Computed values

Compound  Space group  Case  Method  Starting DFT (r2SCAN) gap for G0W0 [eV]
Mn3Nb6O11  P-3m1  start: r²SCAN  DFT (r2SCAN)  0.59